First-principles data

r²SCAN run on SrAsP2 (C2/m) finished: plasma frequency = 0.43 eV, rms Fermi velocity = 2.82 ×10⁵ m/s, resistivity times mean free path = 861 ×10⁻¹⁶ Ω m², lowest plasma frequency = 0.31 eV, highest plasma frequency = 0.52 eV, resistivity times mean free path along best axis = 537 ×10⁻¹⁶ Ω m²
r²SCAN run on TbMn2Ge2 (I4/mmm) finished: plasma frequency = 1.74 eV, rms Fermi velocity = 1.96 ×10⁵ m/s, resistivity times mean free path = 36.8 ×10⁻¹⁶ Ω m², lowest plasma frequency = 1.59 eV, highest plasma frequency = 2.00 eV, resistivity times mean free path along best axis = 33.9 ×10⁻¹⁶ Ω m²
r²SCAN run on Zr5Al3 (I4/mcm, #140) finished: plasma frequency = 2.30 eV, rms Fermi velocity = 2.54 ×10⁵ m/s, resistivity times mean free path = 27.0 ×10⁻¹⁶ Ω m², lowest plasma frequency = 1.74 eV, highest plasma frequency = 3.12 eV, resistivity times mean free path along best axis = 16.1 ×10⁻¹⁶ Ω m²
r²SCAN run on Co2RhIr2 (P-3m1) finished: plasma frequency = 6.58 eV, rms Fermi velocity = 4.65 ×10⁵ m/s, resistivity times mean free path = 6.02 ×10⁻¹⁶ Ω m², lowest plasma frequency = 4.81 eV, highest plasma frequency = 7.31 eV, resistivity times mean free path along best axis = 5.11 ×10⁻¹⁶ Ω m²
r²SCAN run on Nb3PdC (Cmcm) finished: plasma frequency = 3.20 eV, rms Fermi velocity = 2.82 ×10⁵ m/s, resistivity times mean free path = 14.6 ×10⁻¹⁶ Ω m², lowest plasma frequency = 2.75 eV, highest plasma frequency = 3.91 eV, resistivity times mean free path along best axis = 10.6 ×10⁻¹⁶ Ω m²
r²SCAN run on CaLaAl (R-3m, #166) finished: plasma frequency = 0.76 eV, rms Fermi velocity = 2.55 ×10⁵ m/s, resistivity times mean free path = 243 ×10⁻¹⁶ Ω m², lowest plasma frequency = 0.53 eV, highest plasma frequency = 1.08 eV, resistivity times mean free path along best axis = 124 ×10⁻¹⁶ Ω m²
r²SCAN run on Co9Si4B2 (I-42m, #121) finished: plasma frequency = 2.90 eV, rms Fermi velocity = 3.41 ×10⁵ m/s, resistivity times mean free path = 21.4 ×10⁻¹⁶ Ω m², lowest plasma frequency = 2.05 eV, highest plasma frequency = 4.11 eV, resistivity times mean free path along best axis = 11.8 ×10⁻¹⁶ Ω m²
r²SCAN run on ScSn (Cmcm, #63) finished: plasma frequency = 3.69 eV, rms Fermi velocity = 4.60 ×10⁵ m/s, resistivity times mean free path = 17.8 ×10⁻¹⁶ Ω m², lowest plasma frequency = 2.52 eV, highest plasma frequency = 5.09 eV, resistivity times mean free path along best axis = 9.28 ×10⁻¹⁶ Ω m²
r²SCAN run on Ni2S (C2/c, #15) finished: plasma frequency = 2.67 eV, rms Fermi velocity = 2.44 ×10⁵ m/s, resistivity times mean free path = 18.6 ×10⁻¹⁶ Ω m², lowest plasma frequency = 2.11 eV, highest plasma frequency = 3.22 eV, resistivity times mean free path along best axis = 12.5 ×10⁻¹⁶ Ω m²
r²SCAN run on BaPd2Sn2 (P2_1/m, #11) finished: plasma frequency = 4.07 eV, rms Fermi velocity = 5.53 ×10⁵ m/s, resistivity times mean free path = 18.1 ×10⁻¹⁶ Ω m², lowest plasma frequency = 3.02 eV, highest plasma frequency = 4.73 eV, resistivity times mean free path along best axis = 13.4 ×10⁻¹⁶ Ω m²
r²SCAN run on Sm2PdGa12 (P4/nbm, #125) finished: plasma frequency = 3.68 eV, rms Fermi velocity = 6.77 ×10⁵ m/s, resistivity times mean free path = 28.0 ×10⁻¹⁶ Ω m², lowest plasma frequency = 2.48 eV, highest plasma frequency = 4.16 eV, resistivity times mean free path along best axis = 23.0 ×10⁻¹⁶ Ω m²
r²SCAN run on Sr12Au6N (R-3, #148) finished: plasma frequency = 1.79 eV, rms Fermi velocity = 2.81 ×10⁵ m/s, resistivity times mean free path = 45.9 ×10⁻¹⁶ Ω m², lowest plasma frequency = 1.64 eV, highest plasma frequency = 2.05 eV, resistivity times mean free path along best axis = 36.2 ×10⁻¹⁶ Ω m²
r2SCAN+rVV10 run on ordered La3SbTe1.5S0.5 (C2/m, #12) finished: plasma frequency = 2.17 eV, rms Fermi velocity = 4.06 ×10⁵ m/s, resistivity times mean free path = 45.0 ×10⁻¹⁶ Ω m², lowest plasma frequency = 1.81 eV, highest plasma frequency = 2.53 eV, resistivity times mean free path along best axis = 33.6 ×10⁻¹⁶ Ω m²
r²SCAN run on TaPdPt (Ama2) finished: plasma frequency = 4.16 eV, rms Fermi velocity = 5.28 ×10⁵ m/s, resistivity times mean free path = 16.0 ×10⁻¹⁶ Ω m², lowest plasma frequency = 4.12 eV, highest plasma frequency = 4.21 eV, resistivity times mean free path along best axis = 15.7 ×10⁻¹⁶ Ω m²
r²SCAN run on YRuAl11 (C2/m) finished: plasma frequency = 5.00 eV, rms Fermi velocity = 6.69 ×10⁵ m/s, resistivity times mean free path = 14.3 ×10⁻¹⁶ Ω m², lowest plasma frequency = 3.98 eV, highest plasma frequency = 5.70 eV, resistivity times mean free path along best axis = 11.1 ×10⁻¹⁶ Ω m²
r²SCAN run on La2CoSi3 (Fmmm, #69) finished: plasma frequency = 1.57 eV, rms Fermi velocity = 2.11 ×10⁵ m/s, resistivity times mean free path = 45.8 ×10⁻¹⁶ Ω m², lowest plasma frequency = 1.20 eV, highest plasma frequency = 1.85 eV, resistivity times mean free path along best axis = 36.5 ×10⁻¹⁶ Ω m²
r²SCAN run on Ca2Pd5Zn5 (Pmmm) finished: plasma frequency = 4.80 eV, rms Fermi velocity = 7.23 ×10⁵ m/s, resistivity times mean free path = 16.6 ×10⁻¹⁶ Ω m², lowest plasma frequency = 3.45 eV, highest plasma frequency = 6.50 eV, resistivity times mean free path along best axis = 10.3 ×10⁻¹⁶ Ω m²
r²SCAN run on Sc5P4O (I4) finished: plasma frequency = 3.14 eV, rms Fermi velocity = 5.75 ×10⁵ m/s, resistivity times mean free path = 29.4 ×10⁻¹⁶ Ω m², lowest plasma frequency = 2.88 eV, highest plasma frequency = 3.61 eV, resistivity times mean free path along best axis = 23.1 ×10⁻¹⁶ Ω m²
r²SCAN run on Sc6Pd5Ga (Cmmm, #65) finished: plasma frequency = 4.83 eV, rms Fermi velocity = 5.05 ×10⁵ m/s, resistivity times mean free path = 11.3 ×10⁻¹⁶ Ω m², lowest plasma frequency = 4.51 eV, highest plasma frequency = 5.09 eV, resistivity times mean free path along best axis = 9.97 ×10⁻¹⁶ Ω m²
r²SCAN run on YCoSn (C2/m, #12) finished: plasma frequency = 2.64 eV, rms Fermi velocity = 3.17 ×10⁵ m/s, resistivity times mean free path = 25.9 ×10⁻¹⁶ Ω m², lowest plasma frequency = 2.38 eV, highest plasma frequency = 2.79 eV, resistivity times mean free path along best axis = 24.6 ×10⁻¹⁶ Ω m²
r²SCAN run on Sc2Cu2Bi (P4/mbm, #127) finished: plasma frequency = 3.09 eV, rms Fermi velocity = 4.90 ×10⁵ m/s, resistivity times mean free path = 26.2 ×10⁻¹⁶ Ω m², lowest plasma frequency = 2.47 eV, highest plasma frequency = 4.06 eV, resistivity times mean free path along best axis = 14.0 ×10⁻¹⁶ Ω m²
r²SCAN run on RbC8 (Fddd) finished: plasma frequency = 3.98 eV, rms Fermi velocity = 6.39 ×10⁵ m/s, resistivity times mean free path = 22.1 ×10⁻¹⁶ Ω m², lowest plasma frequency = 1.06 eV, highest plasma frequency = 4.83 eV, resistivity times mean free path along best axis = 15.4 ×10⁻¹⁶ Ω m²
r²SCAN run on Sc9Mg3O2 (P-3m1, #164) finished: plasma frequency = 2.18 eV, rms Fermi velocity = 2.07 ×10⁵ m/s, resistivity times mean free path = 22.5 ×10⁻¹⁶ Ω m², lowest plasma frequency = 1.82 eV, highest plasma frequency = 2.34 eV, resistivity times mean free path along best axis = 19.4 ×10⁻¹⁶ Ω m²
r²SCAN run on Mn2RuSi (F-43m, #216) finished: plasma frequency = 2.43 eV, rms Fermi velocity = 2.25 ×10⁵ m/s, resistivity times mean free path = 20.9 ×10⁻¹⁶ Ω m²
r2SCAN+rVV10 run on Pt2SnBi2 (P21/m) finished: plasma frequency = 4.18 eV, rms Fermi velocity = 6.70 ×10⁵ m/s, resistivity times mean free path = 19.7 ×10⁻¹⁶ Ω m², lowest plasma frequency = 3.20 eV, highest plasma frequency = 5.28 eV, resistivity times mean free path along best axis = 12.5 ×10⁻¹⁶ Ω m²
r²SCAN run on Mg2Al3Si2 (C2/m, #12) finished: plasma frequency = 6.42 eV, rms Fermi velocity = 9.57 ×10⁵ m/s, resistivity times mean free path = 12.0 ×10⁻¹⁶ Ω m², lowest plasma frequency = 5.06 eV, highest plasma frequency = 7.04 eV, resistivity times mean free path along best axis = 10.2 ×10⁻¹⁶ Ω m²
r²SCAN run on FePtSb4 (P2/m, #10) finished: plasma frequency = 2.83 eV, rms Fermi velocity = 5.47 ×10⁵ m/s, resistivity times mean free path = 35.4 ×10⁻¹⁶ Ω m², lowest plasma frequency = 1.57 eV, highest plasma frequency = 4.24 eV, resistivity times mean free path along best axis = 16.1 ×10⁻¹⁶ Ω m²
r2SCAN+rVV10 run on TaPdSe5 (Cmcm) finished: plasma frequency = 3.35 eV, rms Fermi velocity = 6.91 ×10⁵ m/s, resistivity times mean free path = 31.7 ×10⁻¹⁶ Ω m², lowest plasma frequency = 0.56 eV, highest plasma frequency = 4.61 eV, resistivity times mean free path along best axis = 18.1 ×10⁻¹⁶ Ω m²
r²SCAN run on LaY2Mg3RhIr2 (Amm2, #38) finished: plasma frequency = 3.10 eV, rms Fermi velocity = 3.86 ×10⁵ m/s, resistivity times mean free path = 21.7 ×10⁻¹⁶ Ω m², lowest plasma frequency = 2.90 eV, highest plasma frequency = 3.39 eV, resistivity times mean free path along best axis = 18.7 ×10⁻¹⁶ Ω m²
r2SCAN+rVV10 run on YCu2Te3 (C2/m, #12) finished: plasma frequency = 2.35 eV, rms Fermi velocity = 3.69 ×10⁵ m/s, resistivity times mean free path = 34.1 ×10⁻¹⁶ Ω m², lowest plasma frequency = 1.61 eV, highest plasma frequency = 3.24 eV, resistivity times mean free path along best axis = 17.7 ×10⁻¹⁶ Ω m²
r2SCAN+rVV10 run on RbV5Te8 (C2/m) finished: plasma frequency = 0.71 eV, rms Fermi velocity = 1.14 ×10⁵ m/s, resistivity times mean free path = 148 ×10⁻¹⁶ Ω m², lowest plasma frequency = 0.60 eV, highest plasma frequency = 0.80 eV, resistivity times mean free path along best axis = 112 ×10⁻¹⁶ Ω m²
r²SCAN run on CrFeB (C2/m, #12) finished: plasma frequency = 2.54 eV, rms Fermi velocity = 2.16 ×10⁵ m/s, resistivity times mean free path = 17.6 ×10⁻¹⁶ Ω m², lowest plasma frequency = 2.23 eV, highest plasma frequency = 2.85 eV, resistivity times mean free path along best axis = 14.5 ×10⁻¹⁶ Ω m²